Q: What does hybrid DFT (HSE06) give for strontium peroxide (SrO2) [#139]?
A: The volume of the conventional unit cell is 83.84 Å³ and the number of atoms in the cell is 6.

Q: What does DFT (r2SCAN) give for FeTeSe [#10]?
A: The volume of the conventional unit cell is 113.8 Å³, the number of atoms in the cell is 6 and the volume per atom is 18.97 Å³.

Q: What does DFT (r2SCAN) give for Ca5Mg2Ga [Pbam]?
A: The volume of the conventional unit cell (Z = 2) is 515.0 Å³.

Task: estimate the DFT (PBEsol) result for Co4In3Sn3 [#13].
Answer: volume of the conventional unit cell 341.6 Å³, number of atoms in the cell 20 and volume per atom 17.08 Å³